First-principles data

- Mg10Ag3Au3 (P-62m): r2SCAN meta-GGA optical absorption per unit volume of a small spherical particle in water between 400 and 700 nm 12 μm²/μm³, optical absorption per unit volume of a small spherical particle in water between 700 and 1350 nm 1.8 μm²/μm³
- La5Pd6 (Cmmm): r2SCAN meta-GGA mean net atomic charge of La from Bader analysis 1.43 e, mean net atomic charge of Pd from Bader analysis -1.19 e
- Ba2ZnB2S6 (C2/m): r2SCAN meta-GGA Bader volume averaged over Ba sites 26.3 Å3, Bader volume averaged over Zn sites 12.6 Å3, Bader volume averaged over B sites 4.5 Å3, Bader volume averaged over S sites 29.0 Å3
- BiNiO(AsO4) (P-1): r2SCAN+U and HSE06 static dielectric constant 12.7
- vivianite-type Ni3(PO4)2·8H2O: r2SCAN+U+rVV10 magnetization M 0.00 μ_B/atom
- VCo2Ni (P4/mmm): r2SCAN meta-GGA volume scaling exponent of the magnetic moment 3.23
- HfZrPt (Pnma): r2SCAN meta-GGA bulk modulus 142 GPa
- InGaS3 (Cmc2_1), Mg incorporated on the In sublattice: r2SCAN+rVV10 with HSE06 band edges (remark: further charges may be stable) 300 K emission peak width (FWHM) for capture of a CBM electron by the 0 charge state 0.40 eV
- Ca4Ga3Ge (Pmm2): r2SCAN meta-GGA ρλ along the worst axis 49.6 ×10⁻¹⁶ Ω m²
- chalcopyrite BeSiAs2 (I-42d), As antisite on the Si site: HSE06 hybrid DFT transition level ε(+/0) measured from the VBM 1.18 eV, transition level ε(+/0) measured down from the CBM 0.48 eV, transition level ε(0/−) measured from the VBM 1.60 eV, transition level ε(0/−) measured down from the CBM 0.06 eV
- sapphire (aluminum(III) oxide), P incorporated on the Al sublattice: r2SCAN with HSE06 band edges (remark: further charges may be stable) transition level ε(2+/0) measured from the VBM 4.75 eV, transition level ε(2+/0) measured down from the CBM 3.34 eV, transition level ε(0/−) measured from the VBM 6.06 eV, transition level ε(0/−) measured down from the CBM 2.04 eV, transition level ε(−/2−) measured from the VBM 6.42 eV, transition level ε(−/2−) measured down from the CBM 1.68 eV
- ScSbSe3 (P2_1/m), freestanding sheet, 2 layers thick: PET-OMAD-S+D3(BJ) (machine-learned potential) energy of cleavage 0.56 J m-2
- SrRhGa3 (P6_3/mmc): r2SCAN meta-GGA Sr 4d projected DOS at the Fermi level (states/eV per Sr atom) 0.41, Rh 4d projected DOS at the Fermi level (states/eV per Rh atom) 0.53, Ga 4s projected DOS at the Fermi level (states/eV per Ga atom) 0.059, Ga 4p projected DOS at the Fermi level (states/eV per Ga atom) 0.55
- SiO2 (100) [P4_12_12] on top of cubic GeTe (110): r2SCAN+rVV10 d_min (film–substrate) 1.83 Å
- Sr2AuRhO6 (C2/m): r2SCAN meta-GGA E_form -1.62 eV atom⁻¹
- Y8AuSb3Te4 (R-3m): r2SCAN+rVV10 E_form -1.44 eV atom⁻¹
- Y3Ga5ZrO14 (P321): r2SCAN meta-GGA C11 185 GPa, C12 119 GPa, C13 103 GPa, C33 305 GPa, C44 21.5 GPa, C14 -4.0 GPa
- Pd3Se4 (C2/m): DFT-LDA magnetization M 0.00 μ_B/atom
- LaIr3Si7 (0001) (R-3c), terminated by a half layer of La, with 3 Si beneath: r2SCAN meta-GGA E_surf 1.70 J m-2
- La2S2Te (P-3m1): PET-OMat-S (machine-learned potential) E_form -2.05 eV atom⁻¹
- KBeMnTe3 (Cmcm): r2SCAN+rVV10 magnetization M 0.67 μ_B/atom
- Cu2Al2SeS3 (C2): r2SCAN meta-GGA Bader volume averaged over Cu sites 14.1 Å3, Bader volume averaged over Al sites 5.5 Å3, Bader volume averaged over Se sites 31.2 Å3, Bader volume averaged over S sites 27.5 Å3
- ScPd4AlGa2 (P4/mmm): HSE06 hybrid DFT computed band gap 0.00 eV
- ScMgIr2 (P4/mmm): r2SCAN meta-GGA ρλ along the worst axis 10.2 ×10⁻¹⁶ Ω m²
- CaBiAlO4 (C2/m): DFT (PBEsol) average electron effective mass 0.56 m₀
- Ca4Ta6O19 (I23): r2SCAN meta-GGA cohesive energy per atom with spin-orbit coupling (SOC) 6.89 eV atom⁻¹
- AmB4O8 (C2/c): r2SCAN meta-GGA average electron effective mass 15.00 m₀
- rubidium lead trichloride (R-3): DFT (PBEsol) E_form -1.51 eV atom⁻¹
- VCrPt6 (P4/mmm): r2SCAN meta-GGA cell volume per atom 14.8 Å³ per atom
- HfZr6In (P-6m2), Ta incorporated on the Zr sublattice (site 1 of 2), 5.56% Ta doping: DFT (PBEsol) density of states N(E) averaged over approximately EF ± 0.4 eV 1.004 states/eV per atom
- In2AlGaS4 (P1), on the lattice of In2AlGaSe4: DFT (PBEsol) mean nearest-neighbor separation 2.445 Å, average distance from the S site to its 2 nearest neighbors 2.304 Å
- HoAuSn (P6_3mc): r2SCAN meta-GGA C11 165 GPa, C12 87.8 GPa, C13 44.7 GPa, C33 127 GPa, C44 55.5 GPa